Task: estimate the r2SCAN+rVV10 result for the (101) facet of BiInS$_{3}$ (space group P2$_{1}$/m) (outermost layer S, subsurface S and In, from the bulk band edges).
Answer: surface electron affinity χ 4.7 eV

Task: estimate the PET-OMat-S (machine-learned potential) result for VP4 (space group C2/c) (-0.8% biaxial strain in the (100) plane).
Answer: mean atomic volume 16 A^3/atom

Task: estimate the optB88-vdW result for Nb2C (space group P-3m1) (-3.6% uniaxial strain along [0001]).
Answer: wavenumber of the lowest-lying optical phonon at the Brillouin zone centre (negative if imaginary) 148.9 cm⁻¹

Task: estimate the PET-OMat-S (machine-learned potential) result for Sr$_{2}$HfSe$_{4}$ (space group P2$_{1}$/m) (remark: without LO-TO splitting).
Answer: highest-frequency Γ mode without LO–TO splitting 260 cm⁻¹

Q: What does DFT (r2SCAN) give for Sm$_{3}$CuSiS$_{7}$ (space group P6$_{3}$) (remark: 4f levels left out)?
A: The slope of E$_{g}$ versus pressure is -15.1 meV/GPa, the calculated volume deformation potential of the band gap a$_{V}$ is 1.12 eV, the calculated derivative of the smallest direct gap with respect to ln V is 0.53 eV and the bulk modulus B is 74.0 GPa.

Q: What does DFT (r2SCAN) give for MnPd$_{12}$Au$_{3}$ (space group P4/mmm)?
A: The ρλ figure of merit along the worst transport axis is 10.0 ×10⁻¹⁶ Ω m² and the spin polarisation of the current is 28 %.

Q: What does r2SCAN+rVV10 give for AgPtCl6 (space group C2/c)?
A: The density of states at the Fermi level with spin-orbit coupling is 0.22 per eV per atom.

Task: estimate the r2SCAN+U+rVV10 result for Mn3In2F8 (space group C2/m).
Answer: exfoliation energy 11.3 meV/Å², E$_{exf}$ 31 meV/atom, ionisation energy I of the free-standing layer 5.92 eV, electron affinity (EA) of a single layer 2.02 eV and layer height h from lowest to highest nucleus 5.07 Å

Q: What does r2SCAN+rVV10 give for C$_{15}$H$_{13}$ClN$_{2}$O$_{2}$ (space group P$\bar{1}$)?
A: The EFG V$_{zz}$ (Cl) is 35.4 ×10²¹ V/m², the η$_{Q}$(Cl) is 0.14, the absolute value of the nuclear quadrupole coupling constant of chlorine is 69.8 MHz and the highest ν$_{NQR}$(Cl) is 35.0 MHz.

Q: What does DFT (r2SCAN) give for ScFeRu$_{2}$C (space group P4/mmm)?
A: The stiffness coefficient c$_{11}$ is 420 GPa, the stiffness coefficient c$_{12}$ is 154 GPa, the stiffness coefficient c$_{13}$ is 102 GPa, the stiffness coefficient c$_{33}$ is 406 GPa, the stiffness coefficient c$_{44}$ is 64.9 GPa and the stiffness coefficient c$_{66}$ is 138 GPa.

Task: estimate the DFT (r2SCAN) result for BaYGe$_{4}$N$_{7}$ (space group P6$_{3}$mc).
Answer: enthalpy of formation -0.7 eV per atom

Task: estimate the DFT (r2SCAN) result for La$_{2}$IrPt$_{3}$Al$_{4}$ (space group P$\bar{4}$m2).
Answer: density of states at the Fermi level with spin-orbit coupling 0.59 per eV per atom and cohesive energy per atom with spin-orbit coupling (SOC) 5.54 eV per atom

Task: estimate the r2SCAN+rVV10 with HSE06 band edges result for Se on As's site in As2Se2S (space group C2/m) (site 4i at 0.11 0 0.42, in the growth that favours it most).
Answer: formation energy at the VBM for charge state +1 0.30 eV, formation energy at the VBM for charge state 0 0.68 eV, formation energy at the VBM for charge state -1 1.16 eV, formation energy at the VBM for charge state -2 2.00 eV and formation energy at the VBM for charge state -3 2.54 eV

Task: estimate the DFT-LDA result for Al2PAs (space group P3m1) (+3% uniaxial strain along [0001]).
Answer: energy difference ΔE with respect to the unstrained lattice 8.595 meV/atom and axial stress under uniaxial loading (tensile positive) 4.361 GPa

Task: estimate the DFT (PBEsol) result for the (10$\bar{1}$0) facet of V$_{2}$CrB$_{6}$ (space group P6/mmm) (t$_{film}$ = 17.8 Å).
Answer: average distance from each atom to its closest neighbor 1.886 Å, film thickness (nucleus to nucleus) 16.39 Å and minimum atomic pair distance r$_{min}$ 1.659 Å

Q: What does r2SCAN+rVV10 give for RbScS$_{2}$ (space group R$\bar{3}$m)?
A: The net magnetization is 0.0 Bohr magnetons per atom.

Task: estimate the DFT (r2SCAN) result for Co$_{4}$Ir$_{3}$ (space group P$\bar{1}$).
Answer: net magnetization 1.39 T and degree of spin polarisation at the Fermi energy -40 %

Q: What does optB88-vdW give for a Hf-for-Ca substitution (Hf$_\text{Ca}$) (6-fold site) in Ca$_{3}$Zn (space group Cmcm) (1 out of 18) (remark: doubtful: it includes the strain energy of another functional's geometry)?
A: The ΔE$_{sub}$ is 1.4 eV.

Q: What does DFT (r2SCAN) give for NaAl(PO4)F (space group C2/c) (at 300 K)?
A: The frequency at 50% cumulative lattice thermal conductivity for 100 nm grains is 155 cm⁻¹ and the frequency at 90% cumulative lattice thermal conductivity for 100 nm grains is 449 cm⁻¹.

Task: estimate the DFT (r2SCAN) result for Ca$_{2}$NiIr$_{3}$Ga$_{4}$ (space group P$\bar{4}$m2).
Answer: plasma frequency ω$_{p}$ 4.02 eV, root mean square (RMS) electron velocity on the Fermi surface 5.67 ×10⁵ m/s, figure of merit ρ$_{0λ}$ 17.6 ×10⁻¹⁶ Ω m², ω$_{p}$,min 3.33 eV, Drude plasma energy (maximum over directions) 4.32 eV and electrical resistivity times electron mean free path (ρ·λ) for transport along the best axis 15.2 ×10⁻¹⁶ Ω m²

Q: What does DFT (r2SCAN) give for FeNiPt (space group Amm2)?
A: The enthalpy of formation is -0.2 eV per atom.

Task: estimate the r2SCAN+rVV10 result for glassy Ga$_{27.3}$Zr$_{10.6}$O$_{62.1}$ (remark: a learned potential made the glass).
Answer: mass density ρ$_{m}$ 5.322 g/cm^3, elastic modulus (E) 123.606 GPa, avg. CN of cations 5.202, avg. bond length 1.986 Å and energy of formation ΔE$_{f}$ -2.517 eV per atom

Task: estimate the DFT-LDA result for ScHSSe (space group Cmc2$_{1}$) (remark: doubtful: it includes the strain energy of another functional's geometry).
Answer: enthalpy of formation -1.2 eV per atom

Q: What does DFT (r2SCAN) give for MgNb$_{5}$O$_{8}$ (space group P4/m)?
A: The EFG V$_{zz}$ (Mg) is 0.18 ×10²¹ V/m², the η$_{Q}$(Mg) is 0.00, the absolute value of the nuclear quadrupole coupling constant of magnesium is 0.888 MHz and the highest ν$_{NQR}$(Mg) is 0.266 MHz.

Q: What does DFT (r2SCAN) give for tetragonal La2NTeF (space group I-4m2)?
A: The pressure derivative of the highest mode frequency is 4.3 cm-1/GPa, the Grüneisen parameter of the highest-frequency mode is 0.67, the lowest mode Grüneisen parameter γ$_{i}$, excluding modes below 50 cm-1 is 0.67 and the incompressibility is 67 GPa.

Task: estimate the dielectric-dependent PBE0 result for the Sc$_{0.6}$Ca$_{0.4}$O$_{1.3}$/GaN insulator-semiconductor interface (remark: a learned potential made the glass).
Answer: calculated band-gap energy of the gate insulator 5.654 eV

Task: estimate the DFT (r2SCAN) result for Ba2AuScO4 (space group P4/mmm).
Answer: hull distance 0.0 meV/atom, cohesive energy of the solid 5.62 eV per atom, mass per unit volume 6.79 g/cm^3 and heat of formation with spin-orbit effects included -2.763 eV per atom

Task: estimate the DFT (PBEsol) result for cubic CeO$_{2}$ ((110) plane strained biaxially by -1.5%).
Answer: wavenumber of the lowest-lying optical phonon at the Brillouin zone centre (negative if imaginary) 281.3 cm⁻¹, mean clamped-ion dielectric constant 7.699 and zero-frequency electronic refractive index (directional average) 2.775
In experiments on unstrained CeO2 (cubic, Fm-3m), the refractive index is 2.2 (at 5000 nm). In experiments on unstrained CeO2 (fluorite, Fm-3m), the electronic permittivity is 5.31.

Q: What does DFT (r2SCAN) give for MgIn$_{6}$Sn$_{2}$ (space group P$\bar{3}$m1)?
A: The EFG V$_{zz}$ (Mg) is -0.21 ×10²¹ V/m², the η$_{Q}$(Mg) is 0.00, the absolute value of the nuclear quadrupole coupling constant of magnesium is 0.991 MHz, the highest ν$_{NQR}$(Mg) is 0.297 MHz, the EFG V$_{zz}$ (Sn) is -8.72 ×10²¹ V/m² and the η$_{Q}$(Sn) is 0.00.

Q: What does DFT (r2SCAN) give for InTi$_{4}$N$_{3}$ (space group P6$_{3}$/mmc)?
A: The net magnetization is 0.0 Bohr magnetons per atom.

Task: estimate the r2SCAN+rVV10 result for monoclinic Ga2TeSeS (space group Cc).
Answer: m*$_{h}$ (4° off [10$\bar{1}$]) 0.43 m0, m*$_{h}$ (23° off [101]) 1.6 m0 and hole effective mass along [010] 3.1 m0

Task: estimate the PBE0 result for a defect pair of an Y-for-Al substitution and a Zr-for-Al substitution (Y$_\text{Al}$–Zr$_\text{Al}$) in wurtzite AlN (space group P6$_{3}$mc).
Answer: ε(+/0) − E$_{v}$ 4.73 eV and ε(0/-) − E$_{v}$ 5.34 eV